{"formula": "In₂Al₂NAs₃", "sg": "No. 115", "xc": "PET-OMat-S (machine-learned potential)", "volume of the conventional unit cell [Å³]": 182.1, "number of atoms in the cell": 8}
{"formula": "SnTe₂ (tin ditelluride)", "sg": "No. 164", "xc": "r²SCAN+rVV10", "volume of the conventional unit cell [Å³]": 96.69, "number of formula units Z": 1, "volume per atom [Å³]": 32.23}
{"formula": "NbSiS₂Br₆", "sg": "No. 2", "xc": "r²SCAN+D4", "volume of the conventional unit cell [Å³]": 622.6, "number of formula units Z": 2}
{"formula": "CdZn₃S₃Te", "sg": "No. 8", "xc": "BLYP+D3", "volume of the conventional unit cell [Å³]": 380.1, "number of atoms in the cell": 16}